First-principles data

1. HfNb2Pd15Si3 (Cmmm), +0.8% uniaxial strain along [010]: hybrid DFT (HSE06) electronic DOS in a window of about ±0.4 eV centered on the Fermi energy 0.454 states/eV per atom
2. Al₃Co₂Fe₂Si (P4mm): DFT-PBEsol electronic DOS in a window of about ±0.4 eV centered on the Fermi energy 0.643 states/eV per atom, spin polarization near EF -14.09 %, largest atomic spin magnetic moment 0.472 μ_B, energy relative to the P4/mmm ordering with 8% unlike pairs -14.67 meV atom⁻¹
3. aluminum (Al) (Cmcm): r2SCAN+D3(BJ) electronic DOS in a window of about ±0.4 eV centered on the Fermi energy 0.387 states/eV per atom
4. Al4Hf2ZrC6 (R-3m): SCAN+rVV10 electronic DOS in a window of about ±0.4 eV centered on the Fermi energy 0.121 states/eV per atom
5. Ti7Pb4 (R-3m): EV93 electronic DOS in a window of about ±0.4 eV centered on the Fermi energy 1.027 states/eV per atom
6. Hf₄In₂N₇Sc (C2/m), Al_In center, substitution level 1/4: r2SCAN+SOC electronic DOS in a window of about ±0.4 eV centered on the Fermi energy 0.159 states/eV per atom
7. AuTa₄ (Fmmm): hybrid DFT (HSE06) electronic DOS in a window of about ±0.4 eV centered on the Fermi energy 0.736 states/eV per atom
8. B₄CoFeNi₆ (Amm2), under 12 GPa: DFT (r2SCAN) electronic DOS in a window of about ±0.4 eV centered on the Fermi energy 0.634 states/eV per atom, spin polarization near EF -30.15 %, largest atomic spin magnetic moment 2.557 μ_B
9. NbS₅Se₃Sn₃ (Cm), under 2 GPa: WC electronic DOS in a window of about ±0.4 eV centered on the Fermi energy 0.310 states/eV per atom
10. Cu2CdSnS4 (Ama2): DFT-PBEsol electronic DOS in a window of about ±0.4 eV centered on the Fermi energy 0.322 states/eV per atom, ΔE vs. I4̄2m order 76.62 meV atom⁻¹
11. ordered ZrSe₁.₅Te₀.₅ (C2/m), +1.5% strain along [010], no Poisson relaxation: rev-vdW-DF2 electronic DOS in a window of about ±0.4 eV centered on the Fermi energy 0.219 states/eV per atom, energy difference ΔE with respect to the unstrained lattice 1.361 meV atom⁻¹, tension-positive uniaxial stress 1.226 GPa
12. Pd12In3Sb (P4/mmm): DFT (r2SCAN) electronic DOS in a window of about ±0.4 eV centered on the Fermi energy 0.593 states/eV per atom
13. In3S4 (Fd-3m), +2% biaxial strain in the (001) plane, other dimensions held: AM05 electronic DOS in a window of about ±0.4 eV centered on the Fermi energy 0.343 states/eV per atom
14. As₅CTa₆ (Amm2): hybrid DFT (HSE06) electronic DOS in a window of about ±0.4 eV centered on the Fermi energy 0.404 states/eV per atom
15. C₄Hf₃V (Pm3̄m), Ti_Hf center, substitution level 1/12: DFT-PBEsol electronic DOS in a window of about ±0.4 eV centered on the Fermi energy 0.350 states/eV per atom
16. L1₂-ordered AgPt₃, Pb_Ag center, doped with 12.5% lead: DFT (r2SCAN) electronic DOS in a window of about ±0.4 eV centered on the Fermi energy 0.821 states/eV per atom
17. Sr2LaAl9 (R-3m): hybrid DFT (HSE06) electronic DOS in a window of about ±0.4 eV centered on the Fermi energy 0.385 states/eV per atom
18. Cl₂NiO₂Sr₂ (I4/mmm), spins antiparallel between neighbouring (101) planes: DFT (r2SCAN) electronic DOS in a window of about ±0.4 eV centered on the Fermi energy 0.189 states/eV per atom, largest atomic spin magnetic moment 0.654 μ_B
19. AuNi₂Zn₉ (P4/mmm): PBEsol+SOC electronic DOS in a window of about ±0.4 eV centered on the Fermi energy 0.309 states/eV per atom
20. C15 Cr₂Ti: SOGGA electronic DOS in a window of about ±0.4 eV centered on the Fermi energy 0.646 states/eV per atom
21. AsBiP₄Sc₆ (C2/m), in the unit cell of Y₆AsP₄Bi: DFT-PBEsol electronic DOS in a window of about ±0.4 eV centered on the Fermi energy 0.210 states/eV per atom
22. Rb2TaF4 (I4/mmm), on the lattice of Rb2VF4: DFT-PBEsol electronic DOS in a window of about ±0.4 eV centered on the Fermi energy 0.623 states/eV per atom, maximum phonon frequency at Γ (simulation cell) 561.4 cm-1
23. Mg₂N₂Ni₃Y₃ (R3̄m): hybrid DFT (HSE06) electronic DOS in a window of about ±0.4 eV centered on the Fermi energy 0.334 states/eV per atom
24. MnRu₃V₂ (P4/mmm): vdW-DF (remark: not the ground state) electronic DOS in a window of about ±0.4 eV centered on the Fermi energy 0.939 states/eV per atom, spin polarization near EF 21.40 %, largest atomic spin magnetic moment 3.489 μ_B
25. B₄CaNb (P6/mmm): TM electronic DOS in a window of about ±0.4 eV centered on the Fermi energy 0.281 states/eV per atom
26. Co₅MoRuW (C2), -2.4% strain applied along the [010] axis: hybrid DFT (HSE06) electronic DOS in a window of about ±0.4 eV centered on the Fermi energy 0.474 states/eV per atom, energy difference ΔE with respect to the unstrained lattice 9.635 meV atom⁻¹, tension-positive uniaxial stress -11.24 GPa
27. Fe₃MnN₄ (Pmm2): DFT (r2SCAN) (remark: doubtful: the average over energy may be far from the value at the Fermi level itself, and can even change the other way) electronic DOS in a window of about ±0.4 eV centered on the Fermi energy 0.711 states/eV per atom
28. MnSn2 (I4/mcm), Nb substituting for Mn, 1 in 8: r2SCAN+rVV10 electronic DOS in a window of about ±0.4 eV centered on the Fermi energy 0.591 states/eV per atom, spin polarization near EF -21.47 %, total magnetic moment per cell 20.66 μ_B, largest atomic spin magnetic moment 3.569 μ_B
29. AlMn₃Sc₂ (R3̄m): MVS electronic DOS in a window of about ±0.4 eV centered on the Fermi energy 0.904 states/eV per atom
30. La8Sb3As2S3 (C2/m): DFT (r2SCAN) electronic DOS in a window of about ±0.4 eV centered on the Fermi energy 0.373 states/eV per atom
31. PtSbSr (P6̄m2), neutral Hᵢ center, 24-atom simulation cell: DFT (r2SCAN) electronic DOS in a window of about ±0.4 eV centered on the Fermi energy 0.451 states/eV per atom
32. CoNi₂PtSi₈ (R3̄m), under 6 GPa: hybrid DFT (HSE06) electronic DOS in a window of about ±0.4 eV centered on the Fermi energy 0.131 states/eV per atom